First-principles data

Compound	Symmetry	Case	Theory	Remark	Result	lab value
PbZrO3	P21/c	-	r²SCAN	-	calculated change in the smallest direct energy gap per unit volumetric strain -0.78 eV; modulus of hydrostatic compression 90.3 GPa	PbZrO3 (orthorhombic (I), Pbam): bulk modulus = 154 GPa (Birch-Murnaghan fit with K' fixed at 4, high-pressure X-ray diffraction)
Cu4In4Te3SeS4	P1	-	HSE	doubtful: the gap is so narrow that the bands may be inverted	electron band mass 0.09 m₀	-
LaTaO4(100) (P2_1/c) on CoF2(100) (P4_2/mnm)	-	-	r²SCAN+rVV10 with HSE06 band edges	-	hole barrier from LaTaO4 into CoF2 -0.166 eV; electron barrier from CoF2 into LaTaO4 -0.135 eV	-
cubic Ni3MgB	Pm-3m, no. 221	-	GGA-PBEsol	-	formation energy from the elements -0.27 eV per atom	-
rhombohedral InBa2KI6	R3, no. 146	-	r²SCAN+rVV10	-	E above hull 91 meV per atom; cohesive energy Ec 3.28 eV per atom; density ρ 3.93 g/cm³; ΔEf with SOC -1.593 eV per atom	-
orthorhombic FeYGe2	Pnma, no. 62	-	r²SCAN	-	partial DOS of Y 4d states at EF per eV and Y atom 0.28; partial DOS of Fe 3d states at EF per eV and Fe atom 0.73; partial DOS of Ge 4s states at EF per eV and Ge atom 0.014; partial DOS of Ge 4p states at EF per eV and Ge atom 0.12	-
KVBr6	C2/m	-	N12	without LO-TO splitting	maximum zone-center phonon frequency (no LO-TO splitting) 234 cm^-1	-
triclinic C11H8Cl2CuN2O	P-1, no. 2	-	r²SCAN+rVV10	-	electron band mass 10.00 m₀	-
MgBeSn2P4	I-4	C on P's site	r²SCAN with HSE06 band edges	further charges may be stable	(0/-1) acceptor level above the valence band 0.09 eV; (0/-1) acceptor level below the conduction band 1.79 eV	-
Ni3O2(O2)3	R-3	-	r²SCAN	-	mean atomic volume 9.1 Å^3/atom	-
tetragonal Al2Ru3W	P4/mmm, no. 123	-1% biaxial strain parallel to (100)	PET-OMat-S (machine-learned potential)	-	average in-plane stress (σxx + σyy)/2 (tensile > 0) -3.165 GPa	-
hafnon (HfSiO4)	-	point defect B_Si	PBE0	-	(+1/0) donor level above the valence band 1.03 eV; (0/-1) acceptor level above the valence band 1.55 eV	-
rhombohedral Hf3Rb2OF12	R-3m, no. 166	-	r²SCAN	-	vibrational free energy at 50 K 51 meV per atom; vibrational free energy at 100 K 48 meV per atom; vibrational free energy at 200 K 35 meV per atom; vibrational free energy at 298 K 13 meV per atom; vibrational free energy at 600 K -93 meV per atom; vibrational free energy at 1000 K -290 meV per atom	-
TlCrI4	C2/c	-	r²SCAN+U+rVV10	-	thallium electric field gradient (Vzz) -14.0 ×10²¹ V/m²; electric field gradient asymmetry η at the thallium nucleus 0.40; chromium electric field gradient (Vzz) 1.39 ×10²¹ V/m²; electric field gradient asymmetry η at the chromium nucleus 0.09; unsigned quadrupole coupling constant (QCC) of Cr 5.05 MHz; highest Cr NQR frequency 2.53 MHz	-
cubic FeV3	Pm-3n, no. 223	-	r²SCAN	-	rate of change of the top mode's frequency with pressure 2.5 cm-1/GPa; mode Grüneisen parameter of the highest-frequency phonon 1.28; minimum mode Grüneisen parameter for frequencies at or above 50 cm-1 1.0; B 182 GPa	-
triclinic Mo2Ag2O7	-	erbium dopant on a silver site, site 2i at 0.23 0.73 0.54, in equilibrium with the phases into which the crystal would decompose	r²SCAN with HSE06 band edges	further charges may be stable	formation energy (charge +2, Fermi level at VBM) -1.80 eV; formation energy (charge +1, Fermi level at VBM) 0.35 eV	-
orthorhombic Al2SiO5	Cmcm, no. 63	-	optB86b-vdW	-	harmonic average of the effective mass of holes over crystal directions 2.147 m₀	-
tetragonal ordered YGa0.2Al0.8	P4/mmm, no. 123	-	r²SCAN	-	gallium electric field gradient (Vzz) 0.23 ×10²¹ V/m²; electric field gradient asymmetry η at the gallium nucleus 0.00; unsigned quadrupole coupling constant (QCC) of Ga 0.950 MHz; highest Ga NQR frequency 0.475 MHz	-
cubic GaFeCo2	Fm-3m, no. 225	-	HSE06+D3	-	Co spin moment 1.52 μB; Fe spin moment 3.18 μB	-
tetragonal MoTiN	P4/nmm, no. 129	-	r²SCAN	-	titanium electric field gradient (Vzz) -2.07 ×10²¹ V/m²; electric field gradient asymmetry η at the titanium nucleus 0.00; unsigned quadrupole coupling constant (QCC) of Ti 12.4 MHz; highest Ti NQR frequency 2.65 MHz; nitrogen electric field gradient (Vzz) -0.18 ×10²¹ V/m²; electric field gradient asymmetry η at the nitrogen nucleus 0.00	-
RbAcPtO3	C2/m	-	r²SCAN	-	mean atomic volume 18.0 Å^3/atom	-
rhombohedral Ir2Sr3O9	R-3c, no. 167	-	r²SCAN	-	average iridium spin moment with its induced spin polarisation included 2.65 μB	-
hexagonal Pd6La2Si3	P-62m, no. 189	-	r²SCAN	-	wavelength of the dip in reflectivity 580 nm; reflectance at the local minimum of the reflection spectrum 51 %	-
CaRhF6	R-3	-	r²SCAN	-	elastic tensor component C15 7.5 GPa	-
monoclinic Y6As2Te3S	C2/m, no. 12	-	HSE	-	calculated energy gap 0.00 eV	-
P63mc Ru7B3(10-10) on Pnma PbCl2(001)	-	-	r²SCAN+rVV10	-	shortest film–substrate distance 2.40 Å; interfacial dipole 0.366 eV	-
amorphous As–Sb–Te (29 at.% As, 20 at.% Sb and 51 at.% Te)	-	-	r²SCAN+rVV10	a learned potential made the glass	harmonic specific heat at 500 K 0.222 J g⁻¹ K⁻¹; harmonic specific heat at 600 K 0.223 J g⁻¹ K⁻¹	-
monoclinic RhAlLa2O6	P2_1/m, no. 11	-	r²SCAN	-	mean atomic volume 11.7 Å^3/atom	-
trigonal ScHgTlCl6	P-31c, no. 163	-	r²SCAN+rVV10	-	formation energy from the elements -1.64 eV per atom	-
tetragonal ZnPd3Y2Si4	P-4m2, no. 115	-2% biaxial strain parallel to (001)	r²SCAN+D3(BJ)	doubtful	energy relative to the unstrained structure 1.967 meV per atom	-
cubic Al28Ti	I-43m, no. 217	-	r²SCAN	-	Ti 3d electron count per atom (filled states) 3.0; occupied Ti 3d band center relative to the Fermi level -1.60 eV; Al 3p electron count per atom (filled states) 2.1; occupied Al 3p band center relative to the Fermi level -4.41 eV	-
trigonal NbTa4Ti	P-3m1, no. 164	-	r²SCAN	-	calculated energy gap 0.00 eV	-